Simulation summary

HSE06 gives MgZn2Te3 (space group Cc) a conventional cell volume (24 atoms) of 733.2 Å³.
PBEsol predicts that Ba2SnTiO6 (space group Fm-3m) has a unit-cell volume (Z = 4) of 530.3 Å³ and a volume per atom of 13.26 Å³.
r2SCAN gives Ag4Cd2SiGeS4Se4 (space group Amm2) a unit cell volume of 777.4 Å³, a number of formula units Z of 2 and a volume per atom of 24.29 Å³.
r²SCAN+rVV10 gives CeYC2Cl2 (space group Cm) a cell volume V (Z = 2) of 248.8 Å³.
r2SCAN gives BaRhRuO6 (space group P312) a cell volume V of 133.4 Å³ and a number of atoms in the cell of 9.
HSEsol gives ScZrIr2 (space group P4/mmm) a cell volume of 66.92 Å³ and a number of atoms in the cell of 4.
PBEsol gives V3Ta5 (space group P4/mmm) a conventional cell volume (Z = 1) of 127.2 Å³.
r2SCAN predicts that TiCu3Ga4 (space group P4/mmm) has a unit cell volume (8 atoms) of 111.1 Å³.
rev-vdW-DF2 predicts that Sb2Ga2SSe5 (space group Cm) has a cell volume V of 491.2 Å³ and a number of formula units Z of 2.
PBE gives wurtzite GaAs (space group P63mc) a unit cell volume (Z = 2) of 94.87 Å³.
r2SCAN predicts that Lu2Rh3Ge5 (space group C2/c) has a volume of the unit cell (40 atoms) of 692.4 Å³ and a volume per atom of 17.31 Å³.
PBE gives CdSn3S4 (space group R-3m) a conventional cell volume (hexagonal axes) of 575.5 Å³ and a number of atoms in the cell of 24.
HSE06 gives Na3Li2Fe3Zr2Ti2O15 (space group P321) a unit-cell volume of 302.4 Å³, a number of formula units Z of 1 and a volume per atom of 11.20 Å³.
SevenNet-l3i5 (machine-learned potential) predicts that HfNbAlC (space group P-3m1) has a unit cell volume of 126.6 Å³ and a number of atoms in the cell of 8.
r²SCAN+U predicts that HfV3O9 (space group Cc) has a cell volume (Z = 4) of 710.3 Å³ and a volume per atom of 13.66 Å³.
PET-OMAD-S (machine-learned potential) gives B1 lithium chloride a unit cell volume of 129.9 Å³ and a number of formula units Z of 4.
PBEsol gives TiAg2Ga (space group P4/mmm) a unit cell volume (Z = 1) of 65.72 Å³.
rev-vdW-DF2 gives Ge2Te3 (space group R-3) a volume of the conventional unit cell (hexagonal axes, 30 atoms) of 983.4 Å³ and a volume per atom of 32.78 Å³.
PBE gives rock-salt HfN (space group Fm-3m) a cell volume (8 atoms) of 93.72 Å³.
mBEEF gives In2Al3P2Sb3 (space group R3m) a unit cell volume (hexagonal axes) of 833.1 Å³ and a number of atoms in the cell of 30.
SevenNet-0+D3(BJ) (machine-learned potential) gives InGa3Se2S2 (space group P3m1) a unit-cell volume of 195.4 Å³ and a number of formula units Z of 1.
PBEsol predicts that CaTi2O5 (space group Pmmn) has a unit cell volume (Z = 2) of 203.2 Å³ and a volume per atom of 12.70 Å³.
PBEsol predicts that Na2Ag8Te3Se3 (space group Pmm2) has a conventional cell volume of 373.5 Å³ and a number of formula units Z of 1.
MACE-MPA-0 (machine-learned potential) gives RuCoSi2 (space group P21) a volume of the unit cell (Z = 2) of 96.56 Å³.